Computed values

* amorphous SiO₂/largely crystalline HfO₂ with a layer of Ag-Y oxide containing 50% Ag and 50% Y at a coverage of 10.9×10¹⁴ cations/cm²: r²SCAN (remark: a learned potential made the glass; this method failed its lab check) V_t shift -1.019 V, thickness increment Δt 3.376 Å, energy per cation relative to the crystalline oxide 0.023 eV